Formula; Space group; Functional; Remark; Total spin moment per formula unit [μB]
RhCo2Pt; No. 119; optB88-vdW; another spin order may be lower; 4.34
Tl3MnFeS4; No. 5; r2SCAN meta-GGA; -; 0.00
Ca4NiO5; No. 71; r2SCAN+U; -; 0.00
potassium scandium tungstate; No. 164; r2SCAN+rVV10; -; 0.00